* SrZnTeO5 (space group C2/c, no. 15), n-type carriers: r²SCAN with spin–orbit coupling Seebeck coefficient at 300 K (doping 1e+18 per cm³) -364 μV/K, Seebeck coefficient at 300 K (doping 1e+19 per cm³) -178 μV/K, Seebeck coefficient at 300 K (doping 1e+20 per cm³) -52 μV/K
* C2H3AgN4 (space group C2/c, no. 15), n-type carriers: HSE06 with spin–orbit coupling Seebeck coefficient at 300 K (doping 1e+18 per cm³) -558 μV/K, Seebeck coefficient at 300 K (doping 1e+19 per cm³) -361 μV/K, Seebeck coefficient at 300 K (doping 1e+20 per cm³) -175 μV/K, Seebeck coefficient at 300 K (doping 1e+21 per cm³) -47 μV/K